[DFT (r2SCAN)] Na5Gd4Si4O16F (space group I-4): volume of the unit cell = 743.4 Å³, number of atoms in the cell = 60
[r²SCAN+rVV10] Ca4SbAsN (space group Cmcm): conventional cell volume (28 atoms) = 684.3 Å³
[DFT (r2SCAN)] Ca3P4 (space group Fdd2): cell volume V = 1255 Å³, number of formula units Z = 8, volume per atom = 22.41 Å³
[MACE-MPA-0 (machine-learned potential)] hexagonal trinickel aluminide (space group P6₃/mmc): unit cell volume = 90.49 Å³, number of atoms in the cell = 8
[DFT (PBEsol)] cubic SnSc₃C (space group Pm-3m): unit-cell volume (Z = 1) = 89.97 Å³
[DFT (r2SCAN)] orthorhombic PtCo₂ (space group Immm): volume of the unit cell = 75.12 Å³, number of formula units Z = 2
[DFT (PBE)] cubic ordered Hf₀.₂₅Ti₀.₇₅ (space group Pm-3m): cell volume V = 74.80 Å³, number of atoms in the cell = 4, volume per atom = 18.70 Å³
[MACE-MPA-0 (machine-learned potential)] Cu2ZnGeTe4 (space group Fmm2): unit-cell volume (32 atoms) = 908.0 Å³
[DFT (r2SCAN)] tetragonal SnVTi₂ (space group P4/mmm): unit cell volume (Z = 1) = 67.63 Å³
[DFT (PBEsol)] orthorhombic Nb₃N₂O₃ (space group Cmc2₁): cell volume V (Z = 4) = 412.0 Å³
[DFT (PBEsol)] defect chalcopyrite HgGa2Te4 (space group I-4): cell volume = 438.7 Å³, number of atoms in the cell = 14
[GFN1-xTB (tight binding)] WMoSSe3 (space group P3m1): cell volume V (12 atoms) = 225.4 Å³
[DFT (PBE)] tetragonal NbHfSr₂O₆ (space group P4/mmm): cell volume = 138.5 Å³, number of formula units Z = 1
[DFT (PBE)] tetragonal lead tungstate (space group I4₁/amd): unit cell volume (Z = 4) = 431.0 Å³, volume per atom = 17.96 Å³
[hybrid DFT (HSE06)] monoclinic PtPd₅B₄ (space group C2): unit cell volume = 238.9 Å³, number of formula units Z = 2, volume per atom = 11.95 Å³
[PET-OMat-S (machine-learned potential)] monoclinic Li₂MgSiS₄ (space group C2): volume of the conventional unit cell = 329.7 Å³, number of formula units Z = 2
[DFT (PBEsol)] monoclinic Y₂ZnCu₂Se₅ (space group Cm): cell volume = 473.2 Å³, number of atoms in the cell = 20, volume per atom = 23.66 Å³
[r²SCAN+U] K2NiF4-type potassium tetrafluorocobaltate(II): volume of the unit cell = 215.3 Å³, number of atoms in the cell = 14
[DFT (PBE)] trigonal Ga₃AlAs₂Bi₂ (space group P3m1): unit-cell volume = 226.5 Å³, number of atoms in the cell = 8
[MACE-MPA-0 (machine-learned potential)] tetragonal dimanganese antimonide (remark: not the ground state): volume of the unit cell (6 atoms) = 100.0 Å³, volume per atom = 16.67 Å³
[DFT (r2SCAN)] rhombohedral AlCsSbH (space group R3m): unit cell volume (hexagonal axes) = 355.2 Å³, number of atoms in the cell = 12
[HSE06+D3] triclinic C₁₈H₄F₄N₄S₄ (space group P-1): cell volume V (34 atoms) = 426.9 Å³
[TM] orthorhombic WVP₂ (space group Imm2): conventional cell volume (8 atoms) = 109.2 Å³
[DFT (PBE)] hexagonal WHfN₂ (space group P-6m2): cell volume V (4 atoms) = 44.45 Å³, volume per atom = 11.11 Å³